r2SCAN gives CaRu2Ga2B (space group #123) (remark: metallic, and in good metals electrons carry most of the heat) a B/G of 1.60, a speed of sound (longitudinal) of 6.01 km/s, a transverse sound velocity of 3.51 km/s, a mean sound velocity v_m of 3.89 km/s, a Debye temperature of 461 K and a κ_min of 1.1 W/m·K. r2SCAN predicts that ordered Ba0.5Sr0.5Sn0.5Ge0.5 (space group #38) has an elastic constant C11 of 66.5 GPa, an elastic constant C12 of 22.6 GPa, an elastic constant C13 of 14.3 GPa, an elastic constant C22 of 69.3 GPa, an elastic constant C23 of 23.7 GPa and an elastic constant C33 of 55.2 GPa. WC gives the Zr_Hf defect in Hf2Ti2Al3 (space group #65) (1 in 8) a D(E) averaged from about 0.4 eV below to about 0.4 eV above E_F of 0.627 states/eV per atom. SG4 predicts that the Pb_Al defect in Sc4InAlN6 (space group #10) (1 in 4) (remark: doubtful: it includes the strain energy of another functional's geometry) has a substitutional energy of 5.14 eV. r2SCAN+rVV10 with HSE06 band edges gives P21/c GeS2(001) on P3121 Se(10-10) a valence band step from the substrate to the film of -1.74 eV and a conduction band step from the substrate to the film of 0.14 eV. HSE06 predicts that Zn2PbSiP4 (space group #82) has a calculated band gap E_g of 1.00 eV. LDA predicts that Ti2FeIr2PdAl2 (space group #115) has a magnetic moment per atom of 0.06 μB per atom. r2SCAN+D3(BJ) predicts that CrCuSi2Te6 (space group R3) has a V/N of 26.9 A^3/atom.